With r²SCAN shifted to the HSE06 gap with spin–orbit coupling, we obtain for trigonal CsNaTeCl6 (P312, No. 149) a long-wavelength refractive index of 1.84, a high-frequency dielectric constant of 3.39, a real part of the complex refractive index at 589 nm of 1.93, a long-wavelength refractive-index anisotropy of 0.004, a birefringence Δn at 589 nm of 0.002 and an Abbe coefficient of 11.
Calculations on trigonal Cs2TbHoS4 (P-3m1, No. 164) with r²SCAN+rVV10 (remark: 4f levels left out) yield an energy above the convex hull of 0.0 meV/atom and a ρ of 5.24 g/cm^3.
Calculations on L12 Fe3Ge (at 300 K) with r²SCAN yield a cubic anharmonic force as a percentage of the harmonic force at classical thermal displacements of 14, a four-phonon scattering as a percentage of all scattering of heat-carrying phonons of 9 and a Wigner coherence term as a percentage of total κL of 2.
With r²SCAN, we obtain for monoclinic Ba2Pt6InSi (C2/m, No. 12) a bare conduction-electron plasma energy Ep of 3.01 eV, a lowest of the three principal unscreened plasma energies of 2.32 eV, a lowest-energy plasmon of 11.39 eV, a solar absorptance at zero transmittance of 47 %, a visible light transmission (VLT) through a 10 nm film of 23 % and a width of the hyperbolic frequency range of 0.00 eV.
With HISS+SOC, we obtain for a (11-20)-oriented rhombohedral Ca2LaBiO6 surface (R-3, No. 148) (12.0 Å film) a surface IP of 7.05 eV.
With r²SCAN+rVV10, we obtain for orthorhombic Eu2CdP2 (Cmc21, No. 36) a calculated band gap of 0.00 eV.
Calculations on rhombohedral Cu3TaTeSe3 (R3m, No. 160) with HSEsol yield a magnetic moment per atom of 0.00 μB/atom.
Calculations on non-crystalline germanium-antimony-selenium-sulfur (11 at.% Ge, 31 at.% Sb, 25 at.% Se and 33 at.% S) with r²SCAN with HSE06's shift (remark: a learned potential made the glass; this method failed a lab check: Tauc gap, between like materials) yield a calculated band gap energy by the Tauc method of 1.550 eV.
With PBEsol, we obtain for Fr2NaGaCl5F (I4mm) (+3.6% shear strain between [110] and [001]) a lowest zone-center optical phonon frequency (negative if imaginary) of 22.75 cm-1, a direction-averaged optical dielectric constant of 3.075 and a polarization-averaged long-wavelength refractive index of 1.754.
Calculations on SmB2C2 (P4/mbm) with r²SCAN yield a width of the hyperbolic frequency range of 0.05 eV and an average interband ε₂ between 800 and 2500 nm of 7.0.
With PET-OMat-S (machine-learned potential), we obtain for tetragonal WRuNi2Ge2 (P4mm, No. 99) (remark: without LO-TO splitting) an ω_max(Γ) of 283 cm-1.
With r²SCAN, we obtain for the (010) surface of TbPdGa2 (Cmcm) (ending in Tb over 2 Ga) a surface energy γ of 1.21 J/m^2.